crystal  symmetry  system  functional  result
ZrO2  P42/nmc  -  HSE06, with r²SCAN's spin-orbit correction  computed absorber energy bandgap (Eg) in the photodiode 5.71 eV
PtPd2Ba4O10  P2_1/c  -  r²SCAN + SOC  valence-band spin splitting Δv 0.00 meV; spin-splitting parameter α of the valence band 0.00 eV Å; magnitude of the conduction-band spin splitting 0.00 meV; conduction-band spin-splitting coefficient α 0.00 eV Å
PtCa2Si  Amm2  -  r2SCAN meta-GGA  atomic volume 25 Å³ per atom
C2/m CuAl(001) on F-43m CuI(110)  -  -  r²SCAN+rVV10  closest atomic contact across the interface 2.49 angstrom; interface dipole potential -0.389 eV
ZrGeO4  R-3m  -  DFT-LDA  computed Eg^dir 1.781 eV
TiYBO5  C2/c  -  r2SCAN meta-GGA  E above hull 79 meV/atom; atomisation energy per atom 6.93 eV/atom; density 4.61 g/cc
MnPd2  Pnma  neutral Pd vacancy, site 4c at 0.1 0.25 0.76, Pd-rich  r2SCAN meta-GGA  unrelaxed E_form 1.70 eV; change in total magnetic moment 0.2 μB
CuSrCsBr4  P2_1/m  -  HSE06 hybrid DFT  computed smallest valence-to-conduction band separation at the same k-point 4.13 eV; computed band-gap energy (incl. SOC) 4.05 eV